DFT results

Within DFT-r2SCAN, a neutral Si vacancy in Ge3SiO8 (P3221) (Si-rich) is found to have a ΔM_tot of 0.0 Bohr magnetons.